Computed values

Ce2SiO4Te in Pbcm, No. 57
functional: r2SCAN+U
cerium phonon band centre: 119 1/cm
silicon phonon band centre: 570 1/cm
oxygen phonon band centre: 452 1/cm
tellurium phonon band centre: 102 1/cm

BaMg2PdAl in P4/mmm
functional: r²SCAN
average volume per atom: 26 A^3/atom

Cs2PbO2 in P-1, at 300 K
functional: r2SCAN+rVV10
cubic force at classical thermal amplitudes (% of harmonic): 25
100 × τ_4ph⁻¹/τ_total⁻¹ for heat-carrying modes: 13
percent of lattice heat conduction due to interband phonon tunneling: 24

Ba3Sn2 in P4/mbm, No. 127
functional: HSE06
calculated band-gap energy: 0.0 eV